Computed values

At the r²SCAN level, a BaPt₅(10-10) slab (P6/mmm, hexagonal) (remark: on (10−10), next to Ba and Pt) shows a dissociation barrier of adsorbed N₂ (r2SCAN) of 4.05 eV, an energy barrier for dissociating gaseous N₂ on the surface (r²SCAN) of 3.06 eV, an energy of dissociatively adsorbed N₂ with adjacent fragments, using the r²SCAN functional of 2.02 eV and a transition-state energy ETS for dissociative adsorption of N₂ (r²SCAN) of 3.063 eV.